DFT results

| compound | symmetry | theory | result |
|---|---|---|---|
| Ga3V3N8 | No. 174 | PET-OMAD-S (machine-learned potential) | unit cell volume (Z = 1) 179.5 Å³; volume per atom 12.82 Å³ |
| CuAg3P4Se4 | Pm | r²SCAN | volume of the conventional unit cell (12 atoms) 262.0 Å³ |
| Y2Pd5Si2 | No. 123 | LDA | cell volume (9 atoms) 146.0 Å³; volume per atom 16.23 Å³ |
| NaLaSe2 | No. 166 | PBEsol+D3(BJ) | unit cell volume (hexagonal axes) 313.5 Å³; number of atoms in the cell 12; volume per atom 26.12 Å³ |